Computed values

L12 YAl3 (space group Pm-3m), partner: Mg(0001), face: (1 1 1) | DFT (r2SCAN) | r²SCAN adhesion energy per unit area on magnesium (0001): 1.63 J/m^2 | wetting ratio Wad/2γ with Mg(0001) (r²SCAN): 1.333 | γ_int with Mg(0001) (r2SCAN): 0.26 J/m^2